DFT results

Task: estimate the DFT (PBEsol) result for Zr2NiZnAl2 [C2/m].
Answer: unit cell volume (12 atoms) 197.6 Å³

Task: estimate the HSE06 hybrid DFT result for FeZnLuO4 [#10].
Answer: conventional cell volume (Z = 2) 170.5 Å³

Q: What does r2SCAN meta-GGA give for cubic perovskite SnBaO3?
A: The unit cell volume (Z = 1) is 70.60 Å³.

Task: estimate the r2SCAN meta-GGA result for Nb5Ge3 [#193].
Answer: unit cell volume (16 atoms) 270.7 Å³ and volume per atom 16.92 Å³

Q: What does r2SCAN meta-GGA give for URbSbO6 [#74]?
A: The volume of the unit cell is 619.6 Å³ and the number of atoms in the cell is 36.

Q: What does PBE+D4 give for rock-salt BaS [#225]?
A: The unit cell volume is 260.3 Å³ and the number of formula units Z is 4.

Task: estimate the r2SCAN meta-GGA result for WMn5B4 [P41212].
Answer: unit-cell volume (40 atoms) 378.4 Å³

Task: estimate the DFT (PBEsol) result for Ca3EuBi2Sb4 [Cm].
Answer: unit cell volume 591.6 Å³ and number of atoms in the cell 20

Task: estimate the DFT (PBEsol) result for Cs2Li4Br3Cl3 [I222].
Answer: cell volume V (Z = 2) 642.0 Å³

Task: estimate the r2SCAN+D3(BJ) result for TiHfZrTaSe8 [P2/m].
Answer: unit-cell volume (Z = 1) 283.7 Å³ and volume per atom 23.64 Å³

Task: estimate the r2SCAN meta-GGA result for InMgN [#119].
Answer: unit cell volume 412.8 Å³ and number of atoms in the cell 24

Task: estimate the rev-vdW-DF2 result for AlSBr [C2/m].
Answer: volume of the conventional unit cell 308.4 Å³ and number of atoms in the cell 12

Q: What does rVV10 give for SnPtCoU2 [#26] (remark: doubtful)?
A: The conventional cell volume is 210.0 Å³, the number of atoms in the cell is 10 and the volume per atom is 21.00 Å³.

Q: What does r2SCAN meta-GGA give for Ge2ON2 [#2]?
A: The unit cell volume (20 atoms) is 203.4 Å³.

Task: estimate the DFT-LDA result for MgPbS2 [#166].
Answer: cell volume V (hexagonal axes, 12 atoms) 250.4 Å³ and volume per atom 20.87 Å³

Q: What does r2SCAN meta-GGA give for Y2ZnIn [P4/mmm]?
A: The conventional cell volume (Z = 1) is 97.99 Å³ and the volume per atom is 24.50 Å³.